DFT results

Within r²SCAN+rVV10, GeS glass (atomic ratio Ge:S = 35:65) (remark: a learned potential made the glass) is found to have a density of 2.77 g/cm³.
Within r²SCAN, Y2MnO2Se2 (C2/m) is found to have a largest spin moment within a sphere of 3.91 μB.
Within r²SCAN, Sc4CuZn intermetallic (P4/mmm) is found to have a reflectance (450 nm) of 44 %, a reflectance (550 nm) of 52 %, a reflectance (633 nm) of 49 % and a reflectance (650 nm) of 48 %.
Within r²SCAN, Sr2LaSbO6 (Pn-3) is found to have an energy of formation of -2.8 eV/atom.
Mn6FeAlO2 (manganese iron aluminum oxide) (Fm-3m) was studied in GGA-PBEsol, where its energy of formation equals -0.3 eV/atom.
Within r²SCAN, recoil-free γ-ray resonance absorption by ruthenium-99 in CoRuO4 (cobalt ruthenium oxide) (I41md) is found to have an isomer shift against Ru metal (Ru) of -0.01 mm/s, a quadrupole coupling (Ru) of 1.15 mm/s, a field gradient Vzz (Ru) of 14.8 ×10²¹ V/m² and a field gradient's asymmetry (Ru) of 0.96.
CaNiAu5As3 (calcium nickel gold arsenide) (Pca21) was studied in r²SCAN, where its density equals 11.46 g/cm³, its energy above competing phases equals 189 meV/atom, its cohesive energy equals 3.44 eV/atom and its states at Fermi level equals 0.36 per eV per atom.
Electrons in the conduction band of Ba3Sc4O9 (barium scandium oxide) (R-3) was studied in HSE06+SOC, where its Seebeck coefficient at 600 K (doping 1e+18 per cm³) equals -757 μV/K, its Seebeck coefficient at 600 K (doping 1e+19 per cm³) equals -558 μV/K, its Seebeck coefficient at 600 K (doping 1e+20 per cm³) equals -360 μV/K and its Seebeck coefficient at 600 K (doping 1e+21 per cm³) equals -161 μV/K.
Within r²SCAN, Na5Er4Si4O16F (I-4) is found to have an electron mass (in the ab plane) of 0.49 m_e and an electron mass (along c) of 0.53 m_e.
Within r²SCAN, TiV2Pt (Ama2) is found to have a states at the Fermi level of 0.61 per eV per atom.
Within r²SCAN, TaPd6Sn intermetallic (P4/mmm) is found to have a states at Fermi level with spin-orbit coupling of 0.45 per eV per atom.
BaSr(SeO4)2 (R-3) was studied in r²SCAN, where its electron Frohlich coupling equals 3.93, its electron polaron binding equals 140 meV, its electron polaron mass equals 1.4 m_e, its hole Frohlich coupling equals 9.78 and its mean longitudinal polar phonon equals 34 meV.
Within r²SCAN+U, NiNb2O6 (P321) (at 600 K) is found to have a frequency below which heat is carried in 100 nm grains (50%) of 71 cm-1 and a frequency below which heat is carried in 100 nm grains (90%) of 237 cm-1.
Holes in CuBSeS (Cc) was studied in HSE06+SOC, where its Seebeck coefficient at 600 K (doping 1e+18 per cm³) equals 538 μV/K, its Seebeck coefficient at 600 K (doping 1e+19 per cm³) equals 344 μV/K, its Seebeck coefficient at 600 K (doping 1e+20 per cm³) equals 174 μV/K and its Seebeck coefficient at 600 K (doping 1e+21 per cm³) equals 88 μV/K.
PbTe (lead telluride) (P63/mmc) was studied in r²SCAN+rVV10, where its distance to the next valence band equals 1.20 eV.
Within r²SCAN, Ti2Mn3Al intermetallic (P4/mmm) is found to have a reflectance (450 nm) of 45 %, a reflectance (550 nm) of 45 %, a reflectance (633 nm) of 49 % and a reflectance (650 nm) of 50 %.
CeScSi-type TbTiGe was studied in r²SCAN, where its site moments without 4f moments (Tb) equals 0.22 μB, its site moments without 4f moments (Ti) equals 1.02 μB and its site moments without 4f moments (Ge) equals -0.08 μB.
Within r²SCAN, MgY2SiO6 (I4/m) is found to have a density of 5.332 g/cm³, a mean distance to the nearest neighbour of 1.905 Å, a lattice constant a of 5.221 Å, a lattice constant c of 7.454 Å and a mean distance from the Y site to its 12 nearest neighbours of 2.634 Å.
TlCu2TaS4 (Ama2) was studied in HSE, where its electronic permittivity equals 5.52, its refractive index equals 2.35, its birefringence equals 0.113, its reflectance below the gap equals 0.162 and its electronic polarisability equals 27.0 Å³ per formula unit.
O incorporated on the N sublattice (O_N) in Si2(CN2)N2 (Aea2) (site 8b at 0.03 0.09 0.06) was studied in DD-RSH-CAM, where its transition level above valence band (+1/0) equals 3.78 eV, its transition level below conduction band (+1/0) equals 3.68 eV, its transition level above valence band (0/-1) equals 4.97 eV and its transition level below conduction band (0/-1) equals 2.49 eV.
Within r²SCAN+rVV10 with HSE06 band edges, Zr incorporated on the Bi sublattice (Zr_Bi) in Bi2Se3 (bismuth selenide) (C2/m) (site 4i at 0.23 0 0.7, in the growth that favours it most) is found to have a formation energy with Fermi level at valence band top (charge +1) of 0.01 eV and a formation energy with Fermi level at valence band top (charge 0) of 0.85 eV.
CuGa2Te4 (copper gallium telluride) (P-42m) was studied in r²SCAN+rVV10, where its calculated band gap with spin-orbit coupling equals 0.00 eV.
Within HSE06+D3(BJ), WNb2S4Se2 (P-6m2) is found to have a density of states within about 0.2 eV of the Fermi level of 0.457 states/eV per atom.
Within HSE06+SOC, chalcopyrite AgInSe2 is found to have a undoped conductivity over relaxation time (a, 600 K) of 0.00049 ×10¹⁸ per Ω m s, a undoped conductivity over relaxation time (a, 900 K) of 0.018 ×10¹⁸ per Ω m s, a undoped conductivity over relaxation time (c, 600 K) of 0.00053 ×10¹⁸ per Ω m s and a undoped conductivity over relaxation time (c, 900 K) of 0.019 ×10¹⁸ per Ω m s.